First-principles data

SnCuLa3S7 (P63), at 300 K by r2SCAN → lattice thermal conductivity 1.8 W/(m K), isotopically pure lattice thermal conductivity 1.9 W/(m K), lattice thermal conductivity in 100 nm grains 1.2 W/(m K), lattice thermal diffusivity 1.1 mm²/s, isochoric heat capacity 1.62 MJ/(m³ K), heat capacity weighted anharmonic linewidth percent of frequency 2.0
Co3TeO8 (R-3m) by r2SCAN+U+rVV10 → interband ε2 (0.5 eV) 10, interband ε2 (0.75 eV) 1.6, interband ε2 (1 eV) 0.87, interband ε2 (1.25 eV) 1.2, interband ε2 (1.5 eV) 1.1, interband ε2 (2 eV) 0.68